Computed values

Nb2LiNaO6 (R3) was studied in SevenNet-l3i5 (machine-learned potential), where its unit cell volume (hexagonal axes) equals 359.4 Å³ and its number of formula units Z equals 3.
Within r2SCAN+rVV10, Ga3SbAs2 (C2) is found to have a unit cell volume of 584.6 Å³ and a number of atoms in the cell of 24.
Within GGA-PBE, NaNCO (R3m) is found to have a volume of the conventional unit cell (hexagonal axes, Z = 3) of 182.2 Å³ and a volume per atom of 15.18 Å³.
Within GGA-PBEsol, Ga2Ag2Mg2SeS5 (P1) is found to have a unit cell volume of 265.1 Å³ and a number of formula units Z of 1.
Within r2SCAN+D3(BJ)-ATM, AlZnNO (Pca21) is found to have a conventional cell volume of 175.0 Å³ and a number of formula units Z of 4.
Li4H3Cl (Pm-3m) was studied in PET-OMAD-S (machine-learned potential), where its volume of the unit cell equals 90.54 Å³ and its number of formula units Z equals 1.
SnLi2O3 (Cmmm) was studied in SevenNet-0+D3(BJ) (machine-learned potential), where its volume of the unit cell equals 125.2 Å³ and its number of atoms in the cell equals 12.
Within GGA-PBEsol, ordered Ba0.5Sr0.5Zr0.5Ti0.5O3 (F-43m) is found to have a unit cell volume of 531.1 Å³ and a number of atoms in the cell of 40.
Within GGA-PBEsol, RhLaCa2 (Cmcm) is found to have a unit cell volume (16 atoms) of 482.9 Å³.
CsAgCl2 (I4/mcm) was studied in r2SCAN meta-GGA, where its unit cell volume (Z = 4) equals 543.5 Å³.
Nb2TaHf2C5 (C2/m) was studied in rev-vdW-DF2, where its volume of the unit cell (20 atoms) equals 230.6 Å³.
AlTi7H2 (P4/mmm) was studied in r2SCAN meta-GGA, where its volume of the unit cell equals 138.4 Å³, its number of atoms in the cell equals 10 and its volume per atom equals 13.84 Å³.
ZrZn2O4 (Imma) was studied in GGA-PBEsol, where its unit cell volume equals 329.0 Å³, its number of atoms in the cell equals 28 and its volume per atom equals 11.75 Å³.
BiCu2AgSe4 (I-42m) was studied in SG4, where its conventional cell volume (16 atoms) equals 387.3 Å³.
SrAuZn (Pnma) was studied in SevenNet-l3i5 (machine-learned potential), where its cell volume V (12 atoms) equals 294.6 Å³ and its volume per atom equals 24.55 Å³.
Within GGA-PBEsol, Bi3Sb2Se (Immm) is found to have a unit-cell volume (12 atoms) of 359.7 Å³ and a volume per atom of 29.97 Å³.